Simulation summary

Q: What does DFT-r2SCAN give for cubic LiSc5S8 (F-43m, #216)?
A: The E_hull is 46 meV/atom, the cohesive energy (E_coh) is 5.34 eV per atom and the ρ_calc is 2.66 g cm⁻³.

Task: estimate the r2SCAN with HSE06 band edges result for a vacant Ca site in orthorhombic Ca5Al2P6 (Pbam, #55) (Wyckoff position 4g (0.18, 0.51, 0), chemical potential limit giving the lowest defect formation energy) (remark: further charges may be stable).
Answer: formation energy with the Fermi level at midgap 1.56 eV

Task: estimate the DFT-r2SCAN result for rhombohedral Ba2IrCu (R3m, #160).
Answer: high-energy cut-off of the phonon spectrum 23 meV

Q: What does DFT-PBEsol give for Au2Ge2BiSb (Pm) (+0.5% uniaxial strain along [001])?
A: The lowest zone-centre optic mode frequency (negative when imaginary) is 39.27 cm⁻¹.

Q: What does DFT-r2SCAN give for orthorhombic Sc6Pd5In (Immm, #71)?
A: The reflectance dip wavelength is 420 nm and the reflectance at the dip is 28 %.

Q: What does DFT (LDA) give for PbFBr (Cmcm) (started as P21/m)?
A: The theoretical minimum vertical band gap is 2.785 eV.

Task: estimate the DFT-r2SCAN result for rhombohedral Ti3WC3N (R3m, #160).
Answer: heat of formation -1.0 eV per atom

Q: What does DFT-r2SCAN give for hexagonal Ba3InRuIrO9 (P6_3mc, #186)?
A: The ab-plane effective electron mass is 23 m_e and the effective electron mass in the c direction is 41 m_e.

Q: What does DFT-r2SCAN give for tetragonal Mg3Pd12Ag (P4/mmm, #123)?
A: The reflectance dip wavelength is 510 nm and the reflectance at the dip is 58 %.

Task: estimate the DFT (LDA) result for SrAuAs (P-6m2) (+2.4% biaxial strain in the (0001) plane).
Answer: near-Fermi-level density of states (DOS, window half-width ≈ 0.2 eV) 0.049 states/eV per atom, E(ε) − E(0) 16.57 meV/atom and mean in-plane stress σ∥ (positive = tensile) 4.677 GPa

Task: estimate the r2SCAN+U result for triclinic LuV2O6 (P-1, #2).
Answer: magnetic moment 0.0 Bohr magnetons per atom

Q: What does BEEF-vdW give for orthorhombic Eu2BiSb2 (Immm, #71)?
A: The theoretical Eg is 0.0 eV.